First-principles data

## 3R-MoS2 (R3m), holes
r2SCAN + SOC results
remark: The undoped crystal's own electrons and holes change the coefficient by 10 μV/K or more up to 10¹⁸ per cm³ at 900 K, and the second set's often at heavier doping and lower temperature too. Those values hang on the gap, and on giving electrons and holes the same relaxation time. r2SCAN usually makes a gap too narrow. HSE06 gives these bands a gap of 1.41 eV
S at carrier concentration 1e+18 cm⁻³ and T = 600 K: 546 uV/K
S at carrier concentration 1e+19 cm⁻³ and T = 600 K: 349 uV/K
S at carrier concentration 1e+20 cm⁻³ and T = 600 K: 165 uV/K
S at carrier concentration 1e+21 cm⁻³ and T = 600 K: 51 uV/K

## U3SrK4O12 (Im-3m, cubic), CB electrons
r2SCAN + SOC results
remark: The undoped crystal's own electrons and holes change the coefficient by 10 μV/K or more up to 10¹⁸ per cm³ at 900 K, and the second set's often at heavier doping and lower temperature too. Those values hang on the gap, and on giving electrons and holes the same relaxation time. r2SCAN usually makes a gap too narrow; The electrons are so heavy that they may hop rather than move in bands, which the calculation assumes
S at carrier concentration 1e+18 cm⁻³ and T = 600 K: -846 uV/K
S at carrier concentration 1e+19 cm⁻³ and T = 600 K: -648 uV/K
S at carrier concentration 1e+20 cm⁻³ and T = 600 K: -450 uV/K
S at carrier concentration 1e+21 cm⁻³ and T = 600 K: -255 uV/K

## AuCa2N (Cmcm, orthorhombic), CB electrons
r2SCAN + SOC results
remark: The undoped crystal's own electrons and holes change the coefficient by 10 μV/K or more up to 10²⁰ per cm³ at 300 K, up to 10²⁰ at 600 K and up to 10²¹ at 900 K, and the second set's often at heavier doping and lower temperature too. Those values, of which some even have their sign reversed, hang on the overlap, and on giving electrons and holes the same relaxation time. r2SCAN can close a real gap. HSE06 gives these bands no gap
S at carrier concentration 1e+18 cm⁻³ and T = 600 K: 2 uV/K
S at carrier concentration 1e+20 cm⁻³ and T = 600 K: -27 uV/K
S at carrier concentration 1e+21 cm⁻³ and T = 600 K: -44 uV/K

## BaCa2Ti2H14 (I4/mmm), holes
HSE06 + SOC results
S at carrier concentration 1e+18 cm⁻³ and T = 600 K: 654 uV/K
S at carrier concentration 1e+19 cm⁻³ and T = 600 K: 456 uV/K
S at carrier concentration 1e+20 cm⁻³ and T = 600 K: 257 uV/K
S at carrier concentration 1e+21 cm⁻³ and T = 600 K: 72 uV/K

## sodium magnesium trifluoride (Pnma, orthorhombic), hole carriers
r2SCAN + SOC results
remark: The holes are so heavy that they may hop rather than move in bands, which the calculation assumes
S at carrier concentration 1e+18 cm⁻³ and T = 600 K: 937 uV/K
S at carrier concentration 1e+19 cm⁻³ and T = 600 K: 739 uV/K
S at carrier concentration 1e+20 cm⁻³ and T = 600 K: 541 uV/K
S at carrier concentration 1e+21 cm⁻³ and T = 600 K: 343 uV/K

## PtCs3H5 (P4/mbm, tetragonal), hole carriers
r2SCAN + SOC results
S at carrier concentration 1e+18 cm⁻³ and T = 600 K: 552 uV/K
S at carrier concentration 1e+19 cm⁻³ and T = 600 K: 355 uV/K
S at carrier concentration 1e+20 cm⁻³ and T = 600 K: 171 uV/K

## strontium metavanadate (C2/c, monoclinic), CB electrons
r2SCAN + SOC results
S at carrier concentration 1e+18 cm⁻³ and T = 600 K: -806 uV/K
S at carrier concentration 1e+19 cm⁻³ and T = 600 K: -608 uV/K
S at carrier concentration 1e+20 cm⁻³ and T = 600 K: -410 uV/K
S at carrier concentration 1e+21 cm⁻³ and T = 600 K: -218 uV/K

## Sr5Ta4O15 (P-3c1), holes
HSE06 + SOC results
remark: The holes are so heavy that they may hop rather than move in bands, which the calculation assumes
S at carrier concentration 1e+18 cm⁻³ and T = 600 K: 851 uV/K
S at carrier concentration 1e+19 cm⁻³ and T = 600 K: 653 uV/K
S at carrier concentration 1e+20 cm⁻³ and T = 600 K: 454 uV/K
S at carrier concentration 1e+21 cm⁻³ and T = 600 K: 255 uV/K